When Ruddlesden–Popper Cs$_2$SnI$_4$ is calculated with r2SCAN+rVV10, the unit cell volume is 711.2 Å³ and the number of atoms in the cell is 14.
When C54 titanium disilicide (space group Fddd) is calculated with PBE, the unit cell volume (Z = 8) is 340.3 Å³ and the volume per atom is 14.18 Å³.
When cubic copper(I) oxide (space group Pn$\bar{3}$m) is calculated with PBE, the unit cell volume (6 atoms) is 81.40 Å³.
We ran PBEsol on ZrSi2 (space group P6222) and found that its unit cell volume is 146.3 Å³ and its number of atoms in the cell is 9.
We ran HSE06 on rhombohedral Li$_8$HfO$_6$ (space group R$\bar{3}$) and found that its unit cell volume (hexagonal axes) is 393.3 Å³ and its number of atoms in the cell is 45.
We ran vdW-DF2 on C15 HfCo$_2$ (space group Fd$\bar{3}$m) and found that its unit cell volume (24 atoms) is 345.1 Å³.
When tetragonal KAuH$_3$ (space group I4/mmm) is calculated with r2SCAN+rVV10, the unit cell volume is 275.6 Å³ and the number of atoms in the cell is 20.
We ran r2SCAN+rVV10 on orthorhombic mercury tungstate (space group Pca2$_1$) and found that its unit cell volume is 327.1 Å³ and its number of formula units Z is 4.